{"formula": "Cr₂F₅", "sg": "No. 15", "xc": "r2SCAN+U+rVV10", "ρ [g/cc]": 3.80, "formation energy with respect to competing phases [meV/atom]": 20}